Computed values

C1 Ga1 Hf1 Nb1 (P63mc), in the HfNbCSn lattice by OFR2 -> calculated band gap 0.0 eV
LaSiBO5 stillwellite (P31) by HSE06 -> calculated band gap 7.2 eV
Br2 Cl1 Nb1 O1 (C2) by HSE06 -> calculated band gap 3.1 eV
niobium carbide (Nb2C) (P-3m1), strained +3.6% in shear between [1-100] and [11-20] by MS-PBEl -> calculated band gap 0.0 eV [experiment: unstrained NbC0.5 (alloy, orthorhombic): band gap = 0 eV (a metal, no gap)]
copper gold antimonide (Cu2Au2Sb) (P4/mbm) by r2SCAN -> calculated band gap 0.0 eV
Mg1 Mo1 O6 Te1 (P21212) by HSE06 -> calculated band gap 4.2 eV
yttrium scandium indium nitride (Y6ScInN8) (P2/m), uniaxial strain ε = -1.6% along [100] by r2SCAN -> calculated band gap 0.9 eV
mercury indium sulfide (HgIn2S4) (Fd-3m) by HSE06 with spin-orbit coupling -> calculated band gap 1.5 eV [experiment: band gap = 2.0 eV (spinel, 300 K, direct, optical)]
FrTlCl3 (Fm-3m) by r2SCAN+rVV10 -> calculated band gap 1.1 eV
Pu2AsS (R-3m) by r2SCAN -> calculated band gap 0.0 eV
intermetallic Y5In3 (P63/mcm) by r2SCAN -> calculated band gap 0.0 eV
magnesium manganese arsenide (MgMnAs) (P4/nmm) by r2SCAN -> calculated band gap 0.0 eV
Am1 B3 O10 Yb4 (Cm) by HSE06 -> calculated band gap 0.0 eV
Bi1 Cl1 O2 Sn1 (I4mm) by r2SCAN+rVV10 -> calculated band gap 2.0 eV
CaLa2Cu2Al7 (R-3m) by r2SCAN -> calculated band gap 0.0 eV
magnesium cadmium oxide (Mg2CdO3) (P-3m1) by HSE06 -> calculated band gap 3.7 eV